Simulation summary

* monoclinic AgRhS2 in P21/m, no. 11: r2SCAN+rVV10 unit-cell volume (8 atoms) 152.5 Å³, volume per atom 19.06 Å³
* trigonal ordered Si1.5Sn0.5C in P321, no. 150: SevenNet-l3i5 (machine-learned potential) cell volume V (12 atoms) 179.0 Å³
* tetragonal HgCdTeSe in P4/mmm, no. 123: PET-OMat-S (machine-learned potential) unit cell volume (4 atoms) 106.5 Å³
* delafossite CuInO2: DFT (LDA) unit cell volume (hexagonal axes) 157.4 Å³, number of formula units Z 3
* InGa5N6 in Cm: PET-MAD-S 1.6 (machine-learned potential) cell volume 288.7 Å³, number of formula units Z 2
* trigonal Mg3Zr9C2N10 in P-3m1, no. 164: DFT-r2SCAN unit cell volume 285.1 Å³, number of formula units Z 1, volume per atom 11.88 Å³
* tetragonal InVO4 in I41/a, no. 88: PET-MAD-S 1.6 (machine-learned potential) unit-cell volume 263.4 Å³, number of formula units Z 4
* trigonal NiRhAl in P3m1, no. 156: DFT-PBEsol unit cell volume (3 atoms) 37.91 Å³, volume per atom 12.64 Å³
* CaAuZn2Ge in I4mm: DFT-r2SCAN unit cell volume (Z = 2) 192.8 Å³, volume per atom 19.28 Å³
* hexagonal Na2O2 in P63/mmc, no. 194: DFT-PBE unit cell volume (Z = 2) 103.4 Å³, volume per atom 12.93 Å³
* rhombohedral MgCdS2 in R-3m, no. 166: r2SCAN+rVV10 cell volume (hexagonal axes) 225.7 Å³, number of formula units Z 3
* cubic Ti in Fd-3m, no. 227: AM05 conventional cell volume (24 atoms) 420.7 Å³, volume per atom 17.53 Å³
* cubic Rh in Fm-3m, no. 225: SCAN volume of the conventional unit cell 53.94 Å³, number of atoms in the cell 4, volume per atom 13.48 Å³
* PmP2O6Br in P-1: r2SCAN+rVV10 cell volume 281.0 Å³, number of formula units Z 2
* monoclinic double perovskite Sr2YNbO6: r2SCAN+D3 cell volume V (20 atoms) 279.2 Å³, volume per atom 13.96 Å³
* monoclinic TlInF3 in C2/m, no. 12: PET-MAD-S 1.6 (machine-learned potential) unit cell volume (Z = 4) 368.9 Å³
* tetragonal Co3Ni4Pt in P4/mmm, no. 123: DFT-r2SCAN unit-cell volume (Z = 1) 90.88 Å³
* rhombohedral Au6Si in R-3, no. 148: PET-OMAD-S (machine-learned potential) cell volume V (hexagonal axes) 350.4 Å³, number of formula units Z 3
* MoCrB4 in R-3m: DFT-r2SCAN cell volume (hexagonal axes) 306.4 Å³, number of formula units Z 6, volume per atom 8.510 Å³
* monoclinic ordered Mg0.5Zn0.5Se in Cm, no. 8: DFT-PBEsol volume of the unit cell (8 atoms) 194.1 Å³
* triclinic Pt2AlBr7 in P-1, no. 2: r2SCAN+D4 conventional cell volume (Z = 2) 619.0 Å³
* ZrTi2N3 in P-3m1: DFT-PBE unit cell volume (Z = 1) 62.70 Å³, volume per atom 10.45 Å³
* ZrMoCl4 in P2/m: rev-vdW-DF2 conventional cell volume 118.7 Å³, number of atoms in the cell 6, volume per atom 19.79 Å³
* tetragonal Sr2ScTaO6 in P4/mmm, no. 123: SevenNet-0 (machine-learned potential) cell volume 136.6 Å³, number of formula units Z 1
* tetragonal TiH2: PET-OMat-S (machine-learned potential) unit-cell volume (6 atoms) 43.12 Å³, volume per atom 7.187 Å³
* monoclinic AgHg2InSeS3 in Cm, no. 8: DFT-PBEsol conventional cell volume 407.7 Å³, number of formula units Z 2
* hexagonal LaNi3Pb2 in P6/mmm, no. 191: DFT-PBE cell volume V (Z = 1) 121.9 Å³
* tetragonal NaBaTeF in P4/nmm, no. 129: DFT-HSE06 volume of the unit cell (8 atoms) 221.2 Å³
* anti-ThCr2Si2-type La2BiO2: DFT-HSE06 unit cell volume (Z = 2) 235.9 Å³
* hexagonal Ni2In: DFT-PBE conventional cell volume (Z = 2) 84.96 Å³, volume per atom 14.16 Å³
* tetragonal WPt4Ag3 in I4/mmm, no. 139: r2SCAN+rVV10 unit-cell volume (Z = 2) 252.5 Å³
* monoclinic CdPbHg4Se2Te4 in C2, no. 5: DFT-HSE06 unit-cell volume (Z = 2) 805.3 Å³